Computed values

Q: What does DFT (PBEsol) give for tetragonal Cd₄TlO₄ (I4/m)?
A: The volume of the conventional unit cell (18 atoms) is 277.2 Å³.

Task: estimate the DFT (r2SCAN) result for monoclinic AlGa₃Zr₃ (C2/m).
Answer: volume of the unit cell 519.9 Å³ and number of atoms in the cell 28

Task: estimate the r2SCAN+rVV10 result for monoclinic Ru₂Cl₃F₅ (C2).
Answer: cell volume V 385.2 Å³ and number of formula units Z 2

Q: What does DFT (r2SCAN) give for monoclinic CrMoTi₂ (C2/m)?
A: The cell volume V is 2506 Å³, the number of atoms in the cell is 160 and the volume per atom is 15.66 Å³.

Q: What does PET-OMat-S (machine-learned potential) give for Li2Cd2NAs (R3m)?
A: The unit cell volume (hexagonal axes, 18 atoms) is 306.1 Å³.

Q: What does DFT-LDA give for rhombohedral SnPbSeTe (R3m)?
A: The volume of the conventional unit cell (hexagonal axes) is 344.9 Å³ and the number of formula units Z is 3.

Q: What does DFT (r2SCAN) give for tetragonal Al₂GaInN₄ (I4̄2m)?
A: The unit cell volume is 188.9 Å³ and the number of formula units Z is 2.

Task: estimate the r2SCAN+D3(BJ) result for monoclinic Ga₂In₂Te₃Se₃ (Cm).
Answer: cell volume V 576.2 Å³, number of formula units Z 2 and volume per atom 28.81 Å³

Q: What does PET-OMat-S (machine-learned potential) give for TaCrGaC (P-3m1)?
A: The conventional cell volume is 103.8 Å³ and the number of atoms in the cell is 8.

Q: What does DFT (r2SCAN) give for triclinic WBi₁₄O₂₄ (P1)?
A: The volume of the unit cell is 666.9 Å³ and the number of atoms in the cell is 39.

Q: What does r2SCAN+U give for triclinic VPdF₆ (P1̄)?
A: The conventional cell volume (8 atoms) is 103.2 Å³.

Q: What does r2SCAN+rVV10 give for rhombohedral LiPF₆ (R3̄)?
A: The conventional cell volume (hexagonal axes, Z = 3) is 244.8 Å³.

Q: What does PET-OMAD-S (machine-learned potential) give for tetragonal V₂ScYO₈ (I4̄)?
A: The unit-cell volume (Z = 2) is 262.4 Å³.

Q: What does r2SCAN+SOC give for orthorhombic HgCs₂I (Cmcm)?
A: The unit cell volume is 893.7 Å³, the number of formula units Z is 4 and the volume per atom is 55.86 Å³.

Q: What does PET-OMAD-S (machine-learned potential) give for InAl2Sb3 (I-4m2)?
A: The unit cell volume (Z = 2) is 369.8 Å³.

Q: What does DFT (PBEsol) give for trigonal MnBa₃Sb₂O₆ (P3̄m1)?
A: The unit cell volume is 200.5 Å³ and the number of atoms in the cell is 12.

Task: estimate the DFT (PBEsol) result for tetragonal GaRh₂V (I4/mmm).
Answer: volume of the conventional unit cell 106.8 Å³, number of formula units Z 2 and volume per atom 13.35 Å³

Q: What does PET-OMat-S (machine-learned potential) give for monoclinic GaYZnSe₂Te₂ (C2)?
A: The unit cell volume is 420.3 Å³ and the number of atoms in the cell is 14.

Task: estimate the DFT (PBEsol) result for R8 Ge.
Answer: unit cell volume (hexagonal axes, 24 atoms) 493.9 Å³

Task: estimate the DFT (r2SCAN) result for tetragonal Cr₅VSi₂ (P4̄m2).
Answer: unit cell volume 91.36 Å³ and number of formula units Z 1

Q: What does PET-MAD-S 1.6 (machine-learned potential) give for monoclinic W₂MoBaSe₃ (P2₁/m)?
A: The volume of the conventional unit cell is 319.2 Å³ and the number of atoms in the cell is 14.

Task: estimate the MACE-MPA-0+D3(BJ) (machine-learned potential) result for tetragonal Ta₄Zn₃CaN₄O₈ (P4̄2m).
Answer: unit cell volume (20 atoms) 234.2 Å³

Q: What does DFT (r2SCAN) give for orthorhombic Ti₂Hf₂CN₃ (Pmm2)?
A: The unit cell volume (Z = 1) is 86.58 Å³.

Task: estimate the r2SCAN+U result for monoclinic TiCaLiF₆ (Cc).
Answer: volume of the unit cell 454.3 Å³ and number of formula units Z 4

Task: estimate the MACE-MPA-0 (machine-learned potential) result for orthorhombic MoW₂Ta₃ (Cmm2).
Answer: cell volume 204.2 Å³ and number of atoms in the cell 12

Q: What does MACE-MPA-0 (machine-learned potential) give for HfCoGe (P4/nmm)?
A: The volume of the unit cell (6 atoms) is 93.43 Å³ and the volume per atom is 15.57 Å³.

Q: What does r2SCAN+rVV10 give for tetragonal Cu₂MoTi₃ (P4/mmm)?
A: The cell volume (6 atoms) is 87.94 Å³ and the volume per atom is 14.66 Å³.

Q: What does DFT (r2SCAN) give for Hf2ZrN (P63/mmc)?
A: The unit cell volume is 140.0 Å³, the number of atoms in the cell is 8 and the volume per atom is 17.50 Å³.

Task: estimate the MACE-MPA-0+D3(BJ) (machine-learned potential) result for rhombohedral NbTaK₂O₆ (R3m).
Answer: unit cell volume (hexagonal axes) 392.5 Å³, number of formula units Z 3 and volume per atom 13.08 Å³

Q: What does HSE12s give for chalcopyrite InCuS₂ (I4̄2d)?
A: The cell volume (Z = 4) is 345.7 Å³ and the volume per atom is 21.61 Å³.

Task: estimate the PET-MAD-S 1.6 (machine-learned potential) result for orthorhombic CrW₃O₁₂ (Pmm2).
Answer: cell volume 216.9 Å³, number of atoms in the cell 16 and volume per atom 13.56 Å³

Q: What does DFT (PBEsol) give for rhombohedral AlNb₂C (R3m)?
A: The conventional cell volume (hexagonal axes) is 171.9 Å³ and the number of formula units Z is 3.